Ca5In2Ge [I4/mcm] was studied in r2SCAN meta-GGA, where its Fermi-level density of states equals 0.65 per eV per atom.
Within r2SCAN meta-GGA, Ni8Si2Sb [C2/m] is found to have a Fermi-level density of states of 0.66 per eV per atom.
Fe9ZnSi2 [I4/mmm] was studied in r2SCAN meta-GGA, where its Fermi-level density of states equals 0.58 per eV per atom.
Rh17S15 [Pm-3m] was studied in r2SCAN meta-GGA, where its Fermi-level density of states equals 0.44 per eV per atom.